{"formula": "Al2O3: the α-Al2O3(0001) surface with 2 F, 2 O and 2 H added, structure 6412f1", "xc": "PBEsol", "E_rel (start = 0) [eV]": -0.05}
{"formula": "trigonal As1 Ga1 In2 Sb2", "sg": "P3m1, trigonal", "case": "+2% strain along [1-100], no Poisson relaxation", "xc": "DFT-PBE", "total energy per atom referenced to zero strain [meV atom⁻¹]": 2.734, "uniaxial stress σ (positive in tension) [GPa]": 1.413}
{"formula": "scheelite-type lead tungstate", "xc": "hybrid DFT (HSE06)", "net magnetic moment μ [μ_B/atom]": 0.00}
{"formula": "monoclinic Cl6 Co1 Nb1", "sg": "C2, monoclinic", "xc": "r2SCAN+U", "remark": "the magnetic order is undecided", "highest magnetic moment on any atom [μ_B]": 2.65}